With DFT-r2SCAN, we obtain for monoclinic strontium zinc silicide Sr2ZnSi2 [C2/m, No. 12] an energy above the convex hull of 70 meV per atom, an energy of cohesion of 3.34 eV atom⁻¹, a Fermi-level density of states of 0.29 per eV per atom, a bare Sommerfeld coefficient of 3.40 mJ/(mol K²) and a theoretical density of 3.87 g cm⁻³.
Calculations on tetragonal samarium nickel boride SmNiB4 [I4/mmm, No. 139] with DFT-r2SCAN yield an energy above the convex hull of 0.0 meV per atom, a Fermi-level density of states of 0.29 per eV per atom, a bare Sommerfeld coefficient of 4.14 mJ/(mol K²) and a theoretical density of 6.78 g cm⁻³.